First-principles data

## Sr4Hf3SnO12 (space group P-1, No. 2), Pm on the Sr site, 2i Wyckoff site with reduced coordinates (0.01, 0.52, 0.25)
r2SCAN with HSE06 band edges results
number of unpaired spins in the +1 charge state (4f electrons not counted): 0.00
number of unpaired spins in the 0 charge state (4f electrons not counted): 1
number of unpaired spins in the -1 charge state (4f electrons not counted): 0.00

## Sr3MoO6 (space group P21/c, No. 14), Pm on the Sr site, Wyckoff position 2a (0, 0, 0)
r2SCAN with HSE06 band edges results
remark: further charges may be stable
number of unpaired spins in the +1 charge state (4f electrons not counted): 0.00
number of unpaired spins in the 0 charge state (4f electrons not counted): 1

## Ga4SnO7 (space group Pmn21), Nd on Sn's site
r2SCAN with HSE06 band edges results
remark: further charges may be stable
number of unpaired spins in the +1 charge state (4f electrons not counted): 0.00
number of unpaired spins in the 0 charge state (4f electrons not counted): 1